Compound  Space group  Theory  Result
Nb2FePtSn2  I-42d  r2SCAN+rVV10  volume of the conventional unit cell 449.6 Å³; number of formula units Z 4
Mn5Pd  P-62m  SevenNet-l3i5 (machine-learned potential)  unit cell volume 70.07 Å³; number of formula units Z 1